{"compound": "MnO8P2Sr", "space_group": "P-3", "method": "r2SCAN+U", "second-order elastic constant C15 [GPa]": 0.1}
{"compound": "In5PtSc", "space_group": "P4/mmm", "method": "DFT (r2SCAN)", "second-order elastic constant C11 [GPa]": 130, "second-order elastic constant C12 [GPa]": 43.9, "second-order elastic constant C13 [GPa]": 61.2, "second-order elastic constant C33 [GPa]": 118, "second-order elastic constant C44 [GPa]": 15.3, "second-order elastic constant C66 [GPa]": 24.7}
{"compound": "MnV2O6", "space_group": "C2/c", "method": "r2SCAN+U", "second-order elastic constant C46 [GPa]": -3.3}
{"compound": "IrNbO6Sr2", "space_group": "P21/m", "method": "DFT (r2SCAN)", "second-order elastic constant C11 [GPa]": 253, "second-order elastic constant C12 [GPa]": 112, "second-order elastic constant C13 [GPa]": 207, "second-order elastic constant C22 [GPa]": 306, "second-order elastic constant C23 [GPa]": 97.2, "second-order elastic constant C33 [GPa]": 299}
{"compound": "MgNiO12P4", "space_group": "C2/c", "method": "r2SCAN+U", "second-order elastic constant C44 [GPa]": 72.3, "second-order elastic constant C55 [GPa]": 46.4, "second-order elastic constant C66 [GPa]": 49.6, "second-order elastic constant C15 [GPa]": 2.9, "second-order elastic constant C25 [GPa]": -6.2, "second-order elastic constant C35 [GPa]": -0.2}
{"compound": "Sr2GeAs2", "space_group": "P21/c", "method": "r2SCAN+rVV10", "second-order elastic constant C11 [GPa]": 87.4, "second-order elastic constant C12 [GPa]": 25.9, "second-order elastic constant C13 [GPa]": 15.9, "second-order elastic constant C22 [GPa]": 76.6, "second-order elastic constant C23 [GPa]": 22.7, "second-order elastic constant C33 [GPa]": 101}
{"compound": "Ti3Ta2NbC6", "space_group": "C2/m", "method": "DFT (r2SCAN)", "second-order elastic constant C46 [GPa]": 19.7}
{"compound": "Mg2PdSr", "space_group": "Cmcm", "method": "DFT (r2SCAN)", "second-order elastic constant C11 [GPa]": 60.6, "second-order elastic constant C12 [GPa]": 26.0, "second-order elastic constant C13 [GPa]": 39.0, "second-order elastic constant C22 [GPa]": 48.7, "second-order elastic constant C23 [GPa]": 22.8, "second-order elastic constant C33 [GPa]": 63.3}